Computed values

At the r2SCAN+D3(BJ) level, a free-standing 2D crystal of trigonal ordered NiSe0.5S1.5 (No. 164) (2 layers thick) shows a cleaving energy of 0.57 J m⁻².